Calculated properties

monoclinic MgNiGe2O6 in C2/c, T/K = 300; r²SCAN+U; lattice thermal conductivity (a) 7.2 W/(m K); lattice thermal conductivity (b) 5.8 W/(m K); lattice thermal conductivity (c) 9.7 W/(m K)
tetragonal GeS2 in P4_2/nmc, P = 1 GPa; PBEsol+D3(BJ) (remark: doubtful: it relaxed to a cell whose proportions differ from the given one's by over 8%); electron effective mass 0.21 electron masses
orthorhombic La3GaSn6 in Cmmm; DFT (r2SCAN); resistivity times mean free path along worst axis 30.7 ×10⁻¹⁶ Ω m²
triclinic C14H20Co3N22O10 in P-1; hybrid DFT (HSE06); computed least direct gap 3.94 eV
trigonal Nb3SeBr3Cl4 in P3m1; r²SCAN+rVV10; layer spacing in the crystal 6.28 Å; shortest contact between layers 3.48 Å
tetragonal BaLaPt2 in P4/mmm; DFT (r2SCAN); mean Bader basin volume (Ba) 25.6 Å³; mean Bader basin volume (La) 20.1 Å³; mean Bader basin volume (Pt) 29.8 Å³
R3c BiAlO3(11-20) covered by P4/mmm NbRu(101); r²SCAN+rVV10 with HSE06 band edges (remark: this method failed a lab check: a barrier's change between two metals on one substrate); electron barrier 0.766 eV; hole barrier 2.91 eV
Hf8Ni3Ag in P4/mmm; DFT (r2SCAN); mean Bader charge (Hf) 0.72 e; mean Bader charge (Ni) -1.39 e; mean Bader charge (Ag) -1.12 e
orthorhombic BaWO4 in Cmcm, holes; r²SCAN+SOC; Seebeck coefficient at 900 K (doping 1e+18 per cm³) 883 μV/K; Seebeck coefficient at 900 K (doping 1e+19 per cm³) 684 μV/K; Seebeck coefficient at 900 K (doping 1e+20 per cm³) 486 μV/K; Seebeck coefficient at 900 K (doping 1e+21 per cm³) 288 μV/K
Ca4LaZn5 in P4/mmm; DFT (r2SCAN); mean Bader charge (Ca) 1.29 e; mean Bader charge (La) 1.11 e; mean Bader charge (Zn) -1.26 e
monoclinic LaTiTaO6 in C2; DFT (r2SCAN); elastic constant (C46) -7.9 GPa
CsCl-type BaTe, holes; HSE06+SOC; highest power factor over relaxation time (with a coefficient of at least 100 microvolt per K, 300 K) 13 ×10¹⁰ W/(m K² s)
Na2Ti3Cl8 in C2/m; r²SCAN+U; bulk over shear modulus 2.50; longitudinal sound speed 3.92 km/s; transverse sound speed 2.00 km/s; mean sound speed 2.25 km/s; Debye temperature 230 K; minimum lattice thermal conductivity 0.52 W/(m K)
MgZnTe2 in R3m, at 300 K; r²SCAN+rVV10; lattice thermal conductivity within one 100 nm grain (a) 5.2 W/(m K); lattice thermal conductivity within one 100 nm grain (b) 5.2 W/(m K); lattice thermal conductivity within one 100 nm grain (c) 4.0 W/(m K)
TiTa4S8 in P63/mmc; DFT (r2SCAN); sizes of spin moments (with spin-orbit coupling, Ti) 0.63 μB
orthorhombic As2S3 in Pnma; r²SCAN+rVV10; bulk over shear modulus 2.03; longitudinal sound speed 3.47 km/s; transverse sound speed 1.89 km/s; mean sound speed 2.11 km/s; Debye temperature 224 K; minimum lattice thermal conductivity 0.51 W/(m K); vs expt.: As2S3 (amorphous): longitudinal speed of sound = 2.6 km/s (298 K), transverse speed of sound = 1.49 km/s (290 K), Debye temperature = 171 K (from elastic constants, sound velocities)
monoclinic K3Nd2AcTe6 in C2/m; hybrid DFT (HSE06) (remark: 4f levels left out); computed band gap 2.09 eV
orthorhombic Cs3HSe in Pmmn; r²SCAN+rVV10; volume 37.0 Å³ per atom
monoclinic LiTl2PaTe4 in P2/m; r²SCAN+SOC; valence spin splitting 0.00 meV; valence spin splitting coefficient α 0.00 eV Å; conduction spin splitting 0.00 meV; conduction spin splitting coefficient α 0.00 eV Å
Mg2Y/AlN(10-10) Schottky junction; DFT (r2SCAN); interface energy 1.32 J/m²
orthorhombic ErFeO3 in Pnma; r²SCAN+U; shear modulus 93.0 GPa; Young's modulus 242 GPa; Poisson ratio 0.30; density 8.14 g/cm³; hydrostatic bulk modulus 198 GPa; universal anisotropy index 0.14; vs expt.: density = 8.069 g/cm³ (single crystal, X-ray density, X-ray diffraction)
ilmenite-type CaSnO3; DFT (r2SCAN); highest phonon frequency 650 cm-1; highest longitudinal phonon frequency at gamma 650 cm-1; mean phonon frequency 346 cm-1; Debye temperature of the mean phonon frequency 664 K; widest phonon gap 38 cm-1; zero point energy 64.4 meV/atom
monoclinic CaSc2Te4 in P2/m, electrons; r²SCAN+SOC (remark: The undoped crystal's own electrons and holes change the coefficient by 10 μV/K or more up to 10¹⁸ per cm³ at 300 K, up to 10¹⁹ at 600 K and up to 10²⁰ at 900 K, and the second set's often at heavier doping and lower temperature too. Those values hang on the gap, and on giving electrons and holes the same relaxation time. r2SCAN usually makes a gap too narrow. HSE06 gives these bands a gap of 0.54 eV); highest power factor over relaxation time (300 K) 8.1 ×10¹⁰ W/(m K² s); highest power factor over relaxation time (600 K) 26 ×10¹⁰ W/(m K² s); highest power factor over relaxation time (900 K) 46 ×10¹⁰ W/(m K² s)
rhombohedral Bi2AsSe in R-3m; r²SCAN+rVV10; band centre from the Fermi level (filled shells, As 4p) -3.26 eV; electrons per atom (filled shells, Se 4p) 4.5; band centre from the Fermi level (filled shells, Se 4p) -3.62 eV
rhombohedral Ag15Cd4O20 in R3c; DFT (r2SCAN); volume 13.4 Å³ per atom
2H-AgAlO2, point defect O_{i}; r²SCAN with HSE06 band edges; transition level above valence band (0/-1) 2.09 eV; transition level below conduction band (0/-1) 0.75 eV; transition level above valence band (-1/-2) 2.35 eV; transition level below conduction band (-1/-2) 0.49 eV
monoclinic AuTe2Se in C2/m; r²SCAN+rVV10; unscreened plasma energy of free electrons 7.15 eV; least unscreened plasma energy over polarisations 5.51 eV; lowest plasmon 17.29 eV; plasmonic quality −ε1/ε2 at 633 nm 1.4; sunlight absorbed by an opaque piece 19 %; daylight through a 10 nm film 20 %
orthorhombic HfGeSi in Cmcm; r²SCAN+rVV10; volume 16.8 Å³ per atom
monoclinic Ca4SnPbTe6 in C2/m; hybrid DFT (HSE06); mean distance from Sn to its 6 nearest neighbours 3.196 Å; mean distance from Pb to its 6 nearest neighbours 3.244 Å
triclinic EuBO3 in P-1; hybrid DFT (HSE06); computed band gap 2.81 eV
orthorhombic Cu5Ge2 in Cmcm; DFT (r2SCAN); mean Bader charge (Cu) 0.02 e; mean Bader charge (Ge) -0.04 e
monoclinic ordered Cs0.5Rb0.5RuS2 in Cm; hybrid DFT (HSE06); sizes of the largest moments within atomic spheres (Ru) 1.22 μB